Computed values

compound, symmetry, system, theory, remark, r2SCAN activation energy for dissociation of adsorbed CH₄ [eV], r2SCAN CH₄(g) dissociative chemisorption barrier [eV], r2SCAN dissociative adsorption energy of CH₄ (adjacent fragments) [eV], "ETS(CH₄ dissociation, r²SCAN) [eV]"
KCuTe, "P6₃/mmc, No. 194", (112̄4) surface plane, DFT (r2SCAN), "on (11−24), next to Cu", 1.69, 1.525, 1.52, 1.52